Calculated properties

strontium subnitride (Sr2N) [R-3m, No. 166]; PBE; volume per atom: 29.8 Å3/atom